Re on Ge(111); r²SCAN with HSE06 band edges; n-SBH 0.606 eV; p-SBH 0.0462 eV
ZrGe2 (001)/LiBr (100) stack, coincidence cell 2; r²SCAN+rVV10 with HSE06 band edges (remark: this method failed a lab check: a barrier's change between two metals on one substrate); n-SBH 2.91 eV; p-SBH 3.22 eV
monoclinic MoO2 (010)/LaSF (001) stack, coincidence cell 2; r²SCAN+rVV10 with HSE06 band edges (remark: this method failed a lab check: a barrier's change between two metals on one substrate); n-SBH 0.138 eV; p-SBH 2.22 eV
Ni3Si (110)/LaInO3 (001) stack; r²SCAN+rVV10 with HSE06 band edges (remark: this method failed a lab check: a barrier's change between two metals on one substrate); n-SBH 1.66 eV; p-SBH 2.69 eV
Ru2Si (010)/MgSc2S4 (110) stack; r²SCAN+rVV10 with HSE06 band edges (remark: this method failed a lab check: a barrier's change between two metals on one substrate); n-SBH 0.71 eV; p-SBH 1.90 eV
PtSi (100)/Cu3AsS4 (010) stack; r²SCAN+rVV10 with HSE06 band edges (remark: this method failed a lab check: a barrier's change between two metals on one substrate); n-SBH 0.509 eV; p-SBH 0.461 eV
TiGe2 (111)/tetragonal BaTiO3 (210) stack; r²SCAN+rVV10 with HSE06 band edges (remark: this method failed a lab check: a barrier's change between two metals on one substrate); n-SBH 0.16 eV; p-SBH 3.12 eV
YP (100)/ZnSe (100) stack; r²SCAN+rVV10 with HSE06 band edges (remark: this method failed a lab check: a barrier's change between two metals on one substrate); n-SBH 1.38 eV; p-SBH 0.957 eV